CuIr2Ru [P4/mmm] by r2SCAN meta-GGA → magnitude of C_Q(Cu) 4.29 MHz, Cu NQR frequency ν_NQR (highest line) 2.14 MHz
GaRhSe3 [Pnma] by r2SCAN+rVV10 → one-dimensional rms displacement of Ga atoms at 0 K 0.044 angstrom, one-dimensional rms displacement of Rh atoms at 0 K 0.034 angstrom, one-dimensional rms displacement of Se atoms at 0 K 0.041 angstrom
AlB2GaO7Sr [R3], biaxially strained by +3% in the (0001) plane by MACE-MPA-0 (machine-learned potential) (remark: without LO-TO splitting) → top zone-centre optical mode 1189 cm^-1
Mg3Pt2 [Immm] by r2SCAN meta-GGA → elastic constant C44 22.1 GPa, elastic constant C55 40.2 GPa, elastic constant C66 37.4 GPa
AuCuLaMg [F-43m] by r2SCAN meta-GGA → imaginary part of the dielectric constant due to interband transitions at 3 eV 8.4, imaginary part of the dielectric constant due to interband transitions at 5 eV 7.0
BaCuO2 (barium cuprate) [Cmcm], T = 300 K by r2SCAN meta-GGA → cutoff frequency for 50% of the phonon heat transport 83 cm^-1, cutoff frequency for 90% of the phonon heat transport 289 cm^-1
Ga2N7Sc3Y2 [R3m], biaxially strained by +1.2% in the (0001) plane by EV93 → conduction-band effective mass 0.40 m₀
C3FLa2NaO9 [P-6m2], n-type carriers by r2SCAN + spin-orbit coupling (remark: The electrons are so heavy that they may hop rather than move in bands, which the calculation assumes) → maximum power factor per unit relaxation time (PF/τ) at 300 K 3.4 ×10¹⁰ W/(m K² s), maximum power factor per unit relaxation time (PF/τ) at 600 K 3.5 ×10¹⁰ W/(m K² s), maximum power factor per unit relaxation time (PF/τ) at 900 K 3.2 ×10¹⁰ W/(m K² s)